Calculated properties

Calculations on cubic Ni-Sn compound Ni2Sn (Fd-3m) with DFT-r2SCAN yield a density of 9.533 g/cm³, an average nearest-neighbor distance of 2.581 angstrom, a lattice constant a of 6.903 angstrom and a mean bond length between the Sn site and its 16 nearest neighbours of 2.894 angstrom.
Calculations on orthorhombic Be4SiO6 (C222) (temperature: 300) with Boltzmann equation in r²SCAN yield an isotropic average of the lattice thermal conductivity tensor at 300 K (Boltzmann transport, r2SCAN meta-GGA) of 89.69 W m⁻¹ K⁻¹, a lattice thermal conductivity along the least conductive direction at 300 K (BTE, r2SCAN) of 86.07 W m⁻¹ K⁻¹, a ratio of κL in the most conductive direction to that in the least conductive at 300 K (Boltzmann transport, r²SCAN) of 1.12, a mean phonon Γ/ω at 300 K (r2SCAN BTE) of 0.29 % and a fraction of the phonon thermal conductivity carried by interband tunneling at 300 K (r2SCAN BTE) of 0.31 %.
With DFT-r2SCAN, we obtain for MnPd12Sn3 (P4/mmm) a nearest-neighbour Mn–Pd distance of 2.76 angstrom, a closest Pd–Pd contact distance of 2.76 angstrom and a nearest-neighbour Pd–Sn distance of 2.80 angstrom.
Calculations on a zinc–nickel defect pair (Zn_Si–Ni_i) in elemental silicon with DFT-r2SCAN yield an acceptor ionization energy (0/−) of 0.41 eV.